DFT results

* K2Se5 [P2_12_12_1, no. 19]: r2SCAN+rVV10 shifted to the HSE06 gap refractive index at long wavelengths 2.59, electronic permittivity 6.72, refractive index at 589 nm 3.23, birefringence at long wavelengths 0.144, birefringence at 589 nm 0.218, onset of direct absorption at 1 per μm 1.72 eV